Q: What does PBEsol give for a neutral gold vacancy in Rh-Au-In compound Rh5AuIn4 in P4/mmm (40-atom host supercell, chemical potentials taken from the elemental phases)?
A: The E_form is 1.69 eV.